Calculated properties

[r2SCAN+rVV10] Ba2HOAt [C2/m], at 600 K: lattice thermal conductivity (a) = 0.54 W/(m K), lattice thermal conductivity (b) = 1.1 W/(m K), lattice thermal conductivity (c) = 0.51 W/(m K)
[r²SCAN] Al2BeSiN4 [I-42m], at 600 K: lattice thermal conductivity (a) = 40 W/(m K), lattice thermal conductivity (b) = 40 W/(m K), lattice thermal conductivity (c) = 46 W/(m K)
[r2SCAN+U] triclinic bismuth nickelate, at 300 K: lattice thermal conductivity = 3.2 W/(m K), isotopically pure lattice thermal conductivity = 3.2 W/(m K), lattice thermal conductivity in 100 nm grains = 2.2 W/(m K), lattice thermal diffusivity = 1.1 mm²/s, isochoric heat capacity = 2.86 MJ/(m³ K), heat capacity weighted anharmonic linewidth percent of frequency = 2.8
[r²SCAN] ZnGd2BaO5 [Pnma], at 300 K: lattice thermal conductivity = 2.9 W/(m K), isotopically pure lattice thermal conductivity = 2.9 W/(m K), lattice thermal conductivity in 100 nm grains = 2.2 W/(m K), lattice thermal diffusivity = 1.2 mm²/s, isochoric heat capacity = 2.48 MJ/(m³ K), heat capacity weighted anharmonic linewidth percent of frequency = 3.4
[r²SCAN] AuSiAs [C2], at 300 K: lattice thermal conductivity = 25 W/(m K), isotopically pure lattice thermal conductivity = 25 W/(m K), lattice thermal conductivity in 100 nm grains = 9.1 W/(m K), lattice thermal diffusivity = 14 mm²/s, isochoric heat capacity = 1.80 MJ/(m³ K), heat capacity weighted anharmonic linewidth percent of frequency = 0.35
[r2SCAN+U+rVV10] Mo2O5 (molybdenum pentoxide) [Pmmn], at 300 K: lattice thermal conductivity = 11 W/(m K), isotopically pure lattice thermal conductivity = 11 W/(m K), lattice thermal conductivity in 100 nm grains = 6.9 W/(m K), lattice thermal diffusivity = 4.8 mm²/s, isochoric heat capacity = 2.24 MJ/(m³ K), heat capacity weighted anharmonic linewidth percent of frequency = 1.3
[r2SCAN+rVV10] Cs4SiTe4 [P-43n], at 300 K: lattice thermal conductivity = 0.39 W/(m K), isotopically pure lattice thermal conductivity = 0.39 W/(m K), lattice thermal conductivity in 100 nm grains = 0.34 W/(m K), lattice thermal diffusivity = 0.46 mm²/s, isochoric heat capacity = 0.85 MJ/(m³ K), heat capacity weighted anharmonic linewidth percent of frequency = 4.8
[r²SCAN] Zn2MgS3 [Cmc21], at 300 K: lattice thermal conductivity = 16 W/(m K), isotopically pure lattice thermal conductivity = 16 W/(m K), lattice thermal conductivity in 100 nm grains = 5.7 W/(m K), lattice thermal diffusivity = 8.7 mm²/s, isochoric heat capacity = 1.80 MJ/(m³ K), heat capacity weighted anharmonic linewidth percent of frequency = 1.3
[r²SCAN] CuCaO2 [Cmmm], at 600 K: lattice thermal conductivity = 3.5 W/(m K), isotopically pure lattice thermal conductivity = 3.5 W/(m K), lattice thermal conductivity in 100 nm grains = 3.2 W/(m K), lattice thermal diffusivity = 1.0 mm²/s, isochoric heat capacity = 3.36 MJ/(m³ K), heat capacity weighted anharmonic linewidth percent of frequency = 7.5
[r²SCAN] X1-yttrium orthosilicate, at 300 K: lattice thermal conductivity = 2.6 W/(m K), isotopically pure lattice thermal conductivity = 2.6 W/(m K), lattice thermal conductivity in 100 nm grains = 2.3 W/(m K), lattice thermal diffusivity = 1.1 mm²/s, isochoric heat capacity = 2.40 MJ/(m³ K), heat capacity weighted anharmonic linewidth percent of frequency = 2.5 [experimental value: Y2SiO5 (monoclinic C, C2/c): thermal conductivity 4.4 W/(m K) (single crystal)]
[r²SCAN] Co5MnSe8 [F-43m], at 300 K: lattice thermal conductivity = 12 W/(m K), isotopically pure lattice thermal conductivity = 13 W/(m K), lattice thermal conductivity in 100 nm grains = 6.3 W/(m K), lattice thermal diffusivity = 5.8 mm²/s, isochoric heat capacity = 2.09 MJ/(m³ K), heat capacity weighted anharmonic linewidth percent of frequency = 0.46
[r2SCAN+rVV10] TlBaAsS4 [P21/m], at 300 K: lattice thermal conductivity = 0.48 W/(m K), isotopically pure lattice thermal conductivity = 0.48 W/(m K), lattice thermal conductivity in 100 nm grains = 0.41 W/(m K), lattice thermal diffusivity = 0.34 mm²/s, isochoric heat capacity = 1.39 MJ/(m³ K), heat capacity weighted anharmonic linewidth percent of frequency = 6.0